Within HSE06 + SOC, electron transport in Mg₂ZnTeO₆ in R3 is found to have a largest ratio of power factor to scattering time at room temperature of 2.5 ×10¹⁰ W/(m K² s), a largest ratio of power factor to scattering time at 600 K of 6.9 ×10¹⁰ W/(m K² s) and a largest ratio of power factor to scattering time at 900 K of 12 ×10¹⁰ W/(m K² s). P-type transport in CaGeF₆ in R3̄ was studied in r2SCAN + SOC (remark: The holes are so heavy that they may hop rather than move in bands, which the calculation assumes), where its largest ratio of power factor to scattering time at room temperature equals 6.0 ×10¹⁰ W/(m K² s), its largest ratio of power factor to scattering time at 600 K equals 6.3 ×10¹⁰ W/(m K² s) and its largest ratio of power factor to scattering time at 900 K equals 5.7 ×10¹⁰ W/(m K² s). Electron transport in Rb₂Li₁₄Pb₃O₁₄ in Immm was studied in HSE06 + SOC, where its largest ratio of power factor to scattering time at room temperature equals 3.1 ×10¹⁰ W/(m K² s), its largest ratio of power factor to scattering time at 600 K equals 8.4 ×10¹⁰ W/(m K² s) and its largest ratio of power factor to scattering time at 900 K equals 14 ×10¹⁰ W/(m K² s). Within HSE06 + SOC, electrons in Cs4CdSb2Cl12 in R-3m is found to have a largest ratio of power factor to scattering time at room temperature of 8.2 ×10¹⁰ W/(m K² s), a largest ratio of power factor to scattering time at 600 K of 16 ×10¹⁰ W/(m K² s) and a largest ratio of power factor to scattering time at 900 K of 18 ×10¹⁰ W/(m K² s). Electron transport in diindium pentatelluride in C2/m was studied in r2SCAN + SOC (remark: The undoped crystal's own electrons and holes change the coefficient by 10 μV/K or more up to 10¹⁸ per cm³ at 900 K, and the second set's often at heavier doping and lower temperature too. Those values hang on the gap, and on giving electrons and holes the same relaxation time. r2SCAN usually makes a gap too narrow), where its maximum PF/τ at room temperature with a Seebeck coefficient of at least 100 μV/K in magnitude equals 5.0 ×10¹⁰ W/(m K² s) and its maximum PF/τ at 600 K with a Seebeck coefficient of at least 100 μV/K in magnitude equals 16 ×10¹⁰ W/(m K² s). Within HSE06 + SOC, electron transport in Y₃BiO₆ in R3̄ (remark: The electrons are so heavy that they may hop rather than move in bands, which the calculation assumes) is found to have a largest ratio of power factor to scattering time at room temperature of 6.6 ×10¹⁰ W/(m K² s), a largest ratio of power factor to scattering time at 600 K of 4.9 ×10¹⁰ W/(m K² s) and a largest ratio of power factor to scattering time at 900 K of 3.6 ×10¹⁰ W/(m K² s). Holes in PbNb3S6 in P63/mcm was studied in r2SCAN + SOC (remark: The undoped crystal's own electrons and holes change the coefficient by 10 μV/K or more up to 10²¹ per cm³ at 300 K, up to 10²¹ at 600 K and up to 10²¹ at 900 K, and the second set's often at heavier doping and lower temperature too. Those values hang on the overlap, and on giving electrons and holes the same relaxation time. r2SCAN can close a real gap. HSE06 gives these bands no gap), where its largest ratio of power factor to scattering time at room temperature equals 2.0 ×10¹⁰ W/(m K² s), its largest ratio of power factor to scattering time at 600 K equals 7.4 ×10¹⁰ W/(m K² s) and its largest ratio of power factor to scattering time at 900 K equals 14 ×10¹⁰ W/(m K² s). Within HSE06 + SOC, p-type transport in cobalt arsenide sulfide in P2₁3 is found to have a largest ratio of power factor to scattering time at room temperature of 28 ×10¹⁰ W/(m K² s), a largest ratio of power factor to scattering time at 600 K of 80 ×10¹⁰ W/(m K² s) and a largest ratio of power factor to scattering time at 900 K of 120 ×10¹⁰ W/(m K² s). Within HSE06 + SOC, electron transport in BaAg₂GeSe₃S in P1 is found to have a maximum PF/τ at room temperature with a Seebeck coefficient of at least 100 μV/K in magnitude of 4.7 ×10¹⁰ W/(m K² s), a maximum PF/τ at 600 K with a Seebeck coefficient of at least 100 μV/K in magnitude of 13 ×10¹⁰ W/(m K² s) and a maximum PF/τ at 900 K with a Seebeck coefficient of at least 100 μV/K in magnitude of 25 ×10¹⁰ W/(m K² s). Within HSE06 + SOC, p-type transport in FeAs₄ in C2/m is found to have a largest ratio of power factor to scattering time at room temperature of 5.8 ×10¹⁰ W/(m K² s) and a largest ratio of power factor to scattering time at 600 K of 18 ×10¹⁰ W/(m K² s). Within r2SCAN + SOC, electron transport in ordered In₀.₁₂₅Ga₀.₈₇₅N in Cm is found to have a largest ratio of power factor to scattering time at room temperature of 1.6 ×10¹⁰ W/(m K² s), a largest ratio of power factor to scattering time at 600 K of 4.5 ×10¹⁰ W/(m K² s) and a largest ratio of power factor to scattering time at 900 K of 8.1 ×10¹⁰ W/(m K² s). Within r2SCAN + SOC, electrons in Rb2PdC2 in P-3m1 is found to have a largest ratio of power factor to scattering time at room temperature of 11 ×10¹⁰ W/(m K² s), a largest ratio of power factor to scattering time at 600 K of 28 ×10¹⁰ W/(m K² s) and a largest ratio of power factor to scattering time at 900 K of 44 ×10¹⁰ W/(m K² s). Within HSE06 + SOC, electron transport in NaCdVO₄ in Cmcm is found to have a largest ratio of power factor to scattering time at room temperature of 11 ×10¹⁰ W/(m K² s), a largest ratio of power factor to scattering time at 600 K of 24 ×10¹⁰ W/(m K² s) and a largest ratio of power factor to scattering time at 900 K of 26 ×10¹⁰ W/(m K² s). Within HSE06 + SOC, p-type transport in phenacite (beryllium orthosilicate) is found to have a largest ratio of power factor to scattering time at room temperature of 15 ×10¹⁰ W/(m K² s), a largest ratio of power factor to scattering time at 600 K of 27 ×10¹⁰ W/(m K² s) and a largest ratio of power factor to scattering time at 900 K of 33 ×10¹⁰ W/(m K² s). Electrons in C6H6N4O3Pb in P-1 was studied in HSE06 + SOC (remark: The electrons are so heavy that they may hop rather than move in bands, which the calculation assumes), where its largest ratio of power factor to scattering time at room temperature equals 7.0 ×10¹⁰ W/(m K² s), its largest ratio of power factor to scattering time at 600 K equals 7.0 ×10¹⁰ W/(m K² s) and its largest ratio of power factor to scattering time at 900 K equals 5.9 ×10¹⁰ W/(m K² s). Within r2SCAN + SOC, p-type transport in ordered Ba₀.₅Sr₀.₅As₃ in Cm (remark: The undoped crystal's own electrons and holes change the coefficient by 10 μV/K or more up to 10²⁰ per cm³ at 300 K, up to 10²⁰ at 600 K and up to 10²⁰ at 900 K, and the second set's often at heavier doping and lower temperature too. Those values, of which some even have their sign reversed, hang on the overlap, and on giving electrons and holes the same relaxation time. r2SCAN can close a real gap. HSE06 gives these bands a gap of 0.03 eV) is found to have a largest ratio of power factor to scattering time at room temperature of 2.2 ×10¹⁰ W/(m K² s), a largest ratio of power factor to scattering time at 600 K of 6.0 ×10¹⁰ W/(m K² s) and a largest ratio of power factor to scattering time at 900 K of 8.5 ×10¹⁰ W/(m K² s).